| Crystal | Space group | Theory | Result |
|---|---|---|---|
| titanium niobium molybdenum nitride TiNb₂MoN₄ | P6̄m2 | LDA | unit cell volume (Z = 1) 79.92 Å³ |
| intermetallic Ti₂VAl₃ | Cmmm | r2SCAN | cell volume (12 atoms) 187.4 Å³ |
| Cd₂SeTe | P3m1 | Stillinger-Weber (force field) | volume of the conventional unit cell 368.8 Å³; number of formula units Z 3 |
| ordered In₀.₇₅Al₀.₂₅As₀.₅Sb₀.₅ | Cmm2 | PBEsol | cell volume V (16 atoms) 477.7 Å³ |
| lucabindiite (KAs₄O₆Cl) | - | r2SCAN | conventional cell volume (12 atoms) 213.6 Å³ |
| KMn3O6 | Cmcm | r2SCAN | unit-cell volume (Z = 4) 556.0 Å³ |
| C16H6F4N2O2 | P21/c | rVV10 | conventional cell volume 605.1 Å³; number of atoms in the cell 60 |
| thallium lead fluoride TlPb₂F₅ | I4/mmm | rev-vdW-DF2 | unit cell volume 298.0 Å³; number of formula units Z 2 |
| zinc-blende ZnS | - | r2SCAN | cell volume V 156.5 Å³; number of atoms in the cell 8 |
| TcIn₃₆Te₁₈Se₁₇ | P3m1 | r²SCAN+rVV10 | cell volume (Z = 1) 2294 Å³; volume per atom 31.86 Å³ |
| nickel silicide NiSi₂ | I4/mmm | PET-OMat-S (machine-learned potential) | volume of the unit cell (6 atoms) 76.67 Å³ |
| hafnium zirconium germanide HfZrGe₂ | Pmc2₁ | r²SCAN+D3(BJ) | unit cell volume 145.6 Å³; number of formula units Z 2 |
| Li₂GeS₃ | Cmc2₁ | PBEsol | cell volume (24 atoms) 481.7 Å³ |
| intermetallic Ta₂Ru₆Al₃Zn | I4mm | MACE-MPA-0 (machine-learned potential) | unit cell volume 348.9 Å³; number of formula units Z 2; volume per atom 14.54 Å³ |
| ordered Cs₀.₅Rb₁.₅Te | P4̄m2 | Hartree-Fock | volume of the unit cell (6 atoms) 366.3 Å³; volume per atom 61.04 Å³ |
| intermetallic MgIn₃Sn | P2₁/c | r2SCAN | conventional cell volume 513.0 Å³; number of formula units Z 4; volume per atom 25.65 Å³ |
| nickel indium tin antimonide Ni₄InSn₂Sb | I4/mmm | PBEsol | cell volume V (Z = 2) 277.7 Å³ |
| CaInSeS | R3m | r²SCAN+SOC | cell volume V (hexagonal axes, Z = 3) 295.9 Å³ |
| calcium gold antimonide Ca₂Au₆Sb | P3̄ | r2SCAN | volume of the unit cell (Z = 3) 582.1 Å³; volume per atom 21.56 Å³ |
| HfN | P63/mmc | PBE | unit cell volume (Z = 2) 46.41 Å³ |
| gallium aluminum indium phosphide GaAlInP₃ | P3m1 | r²SCAN+D3(BJ)-ATM | unit cell volume (6 atoms) 131.3 Å³ |
| Y₃Ge₆N₁₁ | P4bm | r2SCAN | unit cell volume 537.6 Å³; number of formula units Z 2 |
| titanium tantalum nitride Ti₅TaN₆ | C2/m | r2SCAN | cell volume V (24 atoms) 232.6 Å³ |
| hafnium tantalum silicide HfTa₂Si₆ | C222 | PBEsol | unit cell volume (18 atoms) 266.6 Å³ |
| intermetallic PdHgCd₂ | I4/mmm | r2SCAN | unit cell volume (Z = 2) 151.0 Å³ |
| LaBiCrO6 | Cc | r²SCAN+U | conventional cell volume 504.7 Å³; number of atoms in the cell 36; volume per atom 14.02 Å³ |
| strontium lutetium tantalum oxide Sr₂LuTaO₆ | C2/m | r2SCAN | conventional cell volume (20 atoms) 276.0 Å³ |
| Hf2CuSi3 | Cmcm | r2SCAN | unit-cell volume (Z = 16) 1496 Å³ |
| intermetallic Sc₂HfMn | P4/mmm | PBEsol | cell volume V 75.75 Å³; number of atoms in the cell 4 |
| cesium sodium tantalum sulfide Cs₂NaTaS₄ | Cmc2₁ | r2SCAN | unit cell volume (32 atoms) 1119 Å³; volume per atom 34.96 Å³ |
| intermetallic RhAuCuZn | Pmmm | r2SCAN | unit cell volume 55.79 Å³; number of formula units Z 1 |
| RbAsF6 | R-3 | r²SCAN+rVV10 | unit cell volume (hexagonal axes) 343.7 Å³; number of formula units Z 3 |